Simulation summary

r2SCAN gives the 237Np Mössbauer resonance in monoclinic Cs2AcNp2O7 in P21 a mean IS (vs. NpAl2) of -21 mm/s.